| formula | space group | system | functional | remark | result |
|---|---|---|---|---|---|
| Hf₃Mn₂In intermetallic | P4/mmm, No. 123 | - | r²SCAN | - | size of the In NMR quadrupolar coupling CQ 33.0 MHz; highest nuclear quadrupole resonance frequency of indium 5.51 MHz |
| MgZrAgAu intermetallic | F4̄3m, No. 216 | - | r²SCAN | - | shear modulus μ 38.4 GPa; modulus of elasticity 104 GPa; ν 0.35; ρ_calc 9.31 g/cm^3; bulk modulus −V(∂P/∂V) 115 GPa; universal anisotropy 1.5 |
| Fe₂PtPdNi₂ intermetallic | P4/mmm, No. 123 | - | PBEsol | - | density of states within about 0.2 eV of the Fermi energy 1.121 states/eV per atom; spin polarisation near the Fermi level -60.37 %; GH 88.75 GPa; Hill Young's modulus EH 234.6 GPa; elastic modulus C11 377.4 GPa; elastic modulus C12 105.7 GPa |
| MnSnBr4 | C2/m | - | r2SCAN+U+rVV10 shifted to the HSE06 gap | - | long-wavelength refractive index 2.17; ε∞ 4.71; refractive index at a wavelength of 589 nm 2.28; long-wavelength birefringence 0.149; birefringence at 589 nm 0.175; Abbe coefficient 14 |
| Zr3In2S6 | C2/m | -2.25% biaxial strain in the (010) plane | AM05 | - | density of states within about 0.4 eV of the Fermi energy 0.382 states/eV per atom |
| LaAg3Al2 | P6/mmm | - | r²SCAN | - | shear modulus μ 27.6 GPa; modulus of elasticity 74.9 GPa; ν 0.36; ρ_calc 7.06 g/cm^3; bulk modulus −V(∂P/∂V) 87.3 GPa; universal anisotropy 1.5 |
| RbSe₃S | P1̄, No. 2 | - | r2SCAN+rVV10 | - | volume per atom 31.6 Å3/atom |
| Cd3Zn3SSe5 | Cm | - | MACE-MPA-0 (machine-learned potential) | without LO-TO splitting | highest phonon wavenumber at q = 0 (without LO–TO splitting) 264 cm⁻¹ |